crystal  symmetry  functional  result
knebelite (MnFeSiO4)  -  r2SCAN+U  electron occupation of the 2p subshell per oxygen atom 5.2; occupied O 2p band centre relative to the VBM -4.49 eV
Fe5Rh4Pd  P4/mmm  r2SCAN  electron occupation of the 3d subshell per iron atom 6.4; Fe 3d-band center vs. E_F (occupied states) -3.95 eV; electron occupation of the 4d subshell per rhodium atom 8.4; Rh 4d-band center vs. E_F (occupied states) -3.36 eV; electron occupation of the 4d subshell per palladium atom 9.4; Pd 4d-band center vs. E_F (occupied states) -3.74 eV
Rb3SeF  Pm-3m  r2SCAN+rVV10  electron occupation of the 4p subshell per rubidium atom 6.0; occupied Rb 4p band centre relative to the VBM -11.07 eV; electron occupation of the 4p subshell per selenium atom 5.4; occupied Se 4p band centre relative to the VBM -0.40 eV; electron occupation of the 2p subshell per fluorine atom 5.9; occupied F 2p band centre relative to the VBM -4.33 eV
ScNb2Ru5B2  Cmmm  r2SCAN  electron occupation of the 2p subshell per boron atom 2.4; B 2p-band center vs. E_F (occupied states) -4.12 eV